Formula	Space group	Method	Plasma frequency [eV]	Rms Fermi velocity [×10⁵ m/s]	Resistivity times mean free path [×10⁻¹⁶ Ω m²]	Lowest plasma frequency [eV]	Highest plasma frequency [eV]	Resistivity times mean free path along best axis [×10⁻¹⁶ Ω m²]
CaAcOsO6	P312	DFT (r2SCAN)	1.10	1.15	51.3	0.93	1.38	33.3